Formula, Space group, Theory, Repulsion U in the frontier d bands by constrained RPA [eV], Hund's coupling J in the frontier d bands by constrained RPA [eV], Ratio U/W of the frontier d bands by constrained RPA, Ratio of the cost of moving an electron between two ions to its orbitals' spread by hopping
O3-CrNaO2, -, constrained RPA (on PBEsol's bands without spin), 3.8, 0.47, 2.70, 3.04
CsVCl3, P63/mmc, constrained RPA (on PBEsol's bands without spin), 4.3, 0.40, 1.40, 5.41